Computed values

crystal, method, remark, harmonic specific heat at 500 K [kJ/(kg K)], harmonic specific heat at 600 K [kJ/(kg K)]
"a-Si0.419C0.581:H (26 at.% H, 2.373 g/cc)", r2SCAN+rVV10, a learned potential made the glass, 1.20, 1.31
"a-Si0.837C0.163:H (8 at.% H, 2.190 g/cc)", r2SCAN+rVV10, a learned potential made the glass, 0.917, 0.951